Computed values

hexagonal Li₂CuP (space group P6₃/mmc, #194)
functional: optB86b-vdW
net magnetisation: 0.00 μB per formula unit

orthorhombic Fe₃Ge (space group Pmmn, #59)
functional: DFT-r2SCAN
magnetic moment: 7.83 μB per formula unit

cubic Li₂CoSn (space group F4̄3m, #216)
functional: DFT-PBE
magnetic moment: 0.00 μB/formula unit

monoclinic CaAc₂CoO₆ (space group P2₁/c, #14)
functional: r2SCAN+U
total spin moment: 0.00 μB/formula unit